First-principles data

Q: What does r2SCAN+rVV10 with HSE06 band edges give for the silver(111)/tin dioxide (100) interface?
A: The Schottky barrier to the conduction band is -0.63 eV.
When Ag on SnO2 is measured, the Schottky barrier for electrons is 0.65 eV (298 K, photoresponse).

Q: What does r2SCAN with hybrid band edges give for the interface between amorphous Hf₀.₉Lu₀.₁O₁.₉₅ and gallium nitride (remark: a learned potential made the glass; this method failed a lab check: barrier for electrons)?
A: The conduction band offset (CBO, Hf₀.₉Lu₀.₁O₁.₉₅ relative to GaN) is 1.82 eV.

Q: What does r2SCAN+rVV10 with HSE06 band edges give for the titanium(0001)/aluminum fluoride (011̄2) interface?
A: The Schottky barrier to the conduction band is 2.97 eV.

Q: What does r2SCAN with HSE06 band edges give for LaPt₅ deposited on silicon(110) (remark: this method failed its lab check)?
A: The Schottky barrier to the conduction band is 0.72 eV and the Schottky barrier to the valence band is 0.40 eV.

Q: What does r2SCAN+rVV10 with HSE06 band edges give for the cubic titanium nitride (100)/cubic potassium zinc fluoride (100) interface, fit 2 (remark: this method failed a lab check: a barrier's change between two metals on one substrate)?
A: The Schottky barrier to the conduction band is 1.13 eV and the Schottky barrier to the valence band is 5.24 eV.

Task: estimate the r2SCAN with HSE06 band edges result for Au₂Bi deposited on gallium arsenide (110) (remark: this method failed its lab check).
Answer: Schottky barrier to the conduction band 0.69 eV and Schottky barrier to the valence band 0.54 eV

Q: What does r2SCAN with HSE06 band edges give for PtSn₄ deposited on zinc telluride (110) (remark: this method failed its lab check)?
A: The Schottky barrier to the conduction band is 1.17 eV and the Schottky barrier to the valence band is 0.79 eV.

Q: What does r2SCAN+rVV10 with HSE06 band edges give for the cubic molybdenum(110)/tetragonal yttrium phosphate (100) interface, fit 2 (remark: this method failed a lab check: a barrier's change between two metals on one substrate)?
A: The Schottky barrier to the conduction band is 3.28 eV and the Schottky barrier to the valence band is 4.59 eV.

Q: What does r2SCAN+rVV10 with HSE06 band edges give for the tetragonal Mo₅Ge₃(110)/monoclinic hafnium oxide (101̄) interface (remark: this method failed a lab check: a barrier's change between two metals on one substrate)?
A: The Schottky barrier to the conduction band is 1.62 eV and the Schottky barrier to the valence band is 4.05 eV.

Task: estimate the r2SCAN+rVV10 with HSE06 band edges result for the monoclinic CuAl(001)/cubic nickel oxide (100) interface (remark: this method failed a lab check: a barrier's change between two metals on one substrate).
Answer: Schottky barrier to the conduction band 1.81 eV and Schottky barrier to the valence band 2.82 eV

Q: What does r2SCAN with HSE06 band edges give for Y₃Si₅ deposited on gallium arsenide (110) (remark: this method failed a lab check: a barrier's change between two contacts on one III–V crystal; this method failed a lab check: a barrier's change between two nitrides or other such compounds on Si or Ge)?
A: The Schottky barrier to the conduction band is 0.51 eV and the Schottky barrier to the valence band is 0.72 eV.

Task: estimate the r2SCAN+rVV10 with HSE06 band edges result for the cubic zirconium nitride (100)/cubic zinc sulfide (110) interface (remark: this method failed a lab check: a barrier's change between two metals on one substrate).
Answer: Schottky barrier to the conduction band 0.64 eV and Schottky barrier to the valence band 2.76 eV

Q: What does r2SCAN+rVV10 with HSE06 band edges give for I4/mmm VNi3(101) on Pmn21 Cu2HgSiSe4(110) (remark: this method failed a lab check: a barrier's change between two metals on one substrate)?
A: The Schottky barrier to the conduction band is 0.13 eV and the Schottky barrier to the valence band is 0.91 eV.

Task: estimate the r2SCAN with HSE06 band edges result for ScGa deposited on gallium nitride (101̄0) (remark: this method failed its lab check).
Answer: Schottky barrier to the conduction band 0.95 eV and Schottky barrier to the valence band 2.21 eV

Q: What does r2SCAN+rVV10 with HSE06 band edges give for the tin(100)/lithium oxide (111) interface?
A: The Schottky barrier to the conduction band is 5.09 eV.

Task: estimate the r2SCAN meta-GGA result for O as an interstitial at the interface of Er3Si5(11-21) on Si(001) (1.69×10¹⁴ per cm²) (remark: an idealized interface; this method failed its lab check).
Answer: n-type Schottky barrier ΦBn 0.31 eV and hole barrier height 0.47 eV

Task: estimate the r2SCAN with HSE06 band edges result for TiSb2 on AlN(000-1) (remark: this method failed its lab check).
Answer: Schottky barrier to the conduction band 2.80 eV and Schottky barrier to the valence band 2.81 eV

Task: estimate the r2SCAN+rVV10 with HSE06 band edges result for the ruthenium(0001)/Zr-terminated calcium zirconate (010) interface.
Answer: Schottky barrier to the conduction band 2.35 eV

Q: What does r2SCAN+rVV10 with HSE06 band edges give for P-3m1 Sb2Te(0001) on P-1 CaGe2O5(10-1) (remark: this method failed a lab check: a barrier's change between two metals on one substrate)?
A: The Schottky barrier to the conduction band is 0.77 eV and the Schottky barrier to the valence band is 3.90 eV.

Task: estimate the r2SCAN with HSE06 band edges result for MoSi2 on BP(110) (remark: this method failed a lab check: a barrier's change between two contacts on one III–V crystal; this method failed a lab check: a barrier's change between two nitrides or other such compounds on Si or Ge).
Answer: Schottky barrier to the conduction band 1.53 eV and Schottky barrier to the valence band 0.42 eV

Task: estimate the r2SCAN+rVV10 with HSE06 band edges result for the cubic gold(111)/hexagonal molybdenum ditelluride (0001) interface (remark: this method failed a lab check: a barrier's change between two metals on one substrate).
Answer: Schottky barrier to the conduction band 0.447 eV and Schottky barrier to the valence band 0.761 eV

Task: estimate the r2SCAN with HSE06 band edges result for beryllium deposited on Ga₂AsP(001) (remark: this method failed a lab check: a barrier's change between two contacts on one III–V crystal; this method failed a lab check: a barrier's change between two nitrides or other such compounds on Si or Ge).
Answer: Schottky barrier to the conduction band 0.93 eV and Schottky barrier to the valence band 0.88 eV

Q: What does r2SCAN+rVV10 with HSE06 band edges give for the cubic VTc(110)/tetragonal cadmium tin phosphide (110) interface (remark: this method failed a lab check: a barrier's change between two metals on one substrate)?
A: The Schottky barrier to the conduction band is -0.02 eV and the Schottky barrier to the valence band is 1.22 eV.

Task: estimate the r2SCAN with HSE06 band edges result for zirconium digermanide deposited on aluminum nitride (0001) (remark: this method failed its lab check).
Answer: Schottky barrier to the conduction band 2.71 eV and Schottky barrier to the valence band 2.90 eV

Q: What does r2SCAN+rVV10 with HSE06 band edges give for the gallium(010)/tetragonal zirconia-structured zirconia(101) interface?
A: The Schottky barrier to the conduction band is 1.85 eV.

Q: What does r2SCAN with HSE06 band edges give for Ta2Si on β-Ga2O3(010) (remark: this method failed its lab check)?
A: The Schottky barrier to the conduction band is 0.67 eV and the Schottky barrier to the valence band is 3.51 eV.

Task: estimate the r2SCAN+rVV10 with HSE06 band edges result for the platinum(111)/baddeleyite-structured hafnium oxide (1̄11) interface.
Answer: Schottky barrier to the conduction band 2.75 eV
When Pt on HfO2 is measured, the Schottky barrier for electrons is 3.3 eV (film, from band gap minus valence band offset, XPS).

Task: estimate the r2SCAN+rVV10 with HSE06 band edges result for Fm-3m VH2(111) on Ima2 Ca2Al2O5(010) (remark: this method failed a lab check: a barrier's change between two metals on one substrate).
Answer: Schottky barrier to the conduction band 1.94 eV and Schottky barrier to the valence band 3.35 eV

Q: What does r2SCAN with HSE06 band edges give for Rh on diamond(001) (remark: this method failed its lab check)?
A: The Schottky barrier to the conduction band is 4.29 eV and the Schottky barrier to the valence band is 1.00 eV.

Q: What does r2SCAN+rVV10 with HSE06 band edges give for the cubic yttrium monoselenide (100)/monoclinic SrBiO₃(101̄) interface (remark: this method failed a lab check: a barrier's change between two metals on one substrate)?
A: The Schottky barrier to the conduction band is -0.36 eV and the Schottky barrier to the valence band is 1.45 eV.

Q: What does r2SCAN with hybrid band edges give for the interface between amorphous AlO₁.₂₉N₀.₁₄ and gallium arsenide (remark: a learned potential made the glass; this method failed its lab check)?
A: The conduction band offset (CBO, AlO1.29N0.14 relative to GaAs) is 2.132 eV and the valence band offset (VBO, barrier for holes) is 3.115 eV.

Q: What does r2SCAN+rVV10 with HSE06 band edges give for 1L-α-In₂Se₃ (octahedral indium down)/gold(110) (remark: this method failed a lab check: a barrier's change between two contacts, against spectra)?
A: The Schottky barrier to the conduction band is -0.473 eV and the Schottky barrier to the valence band is 2.011 eV.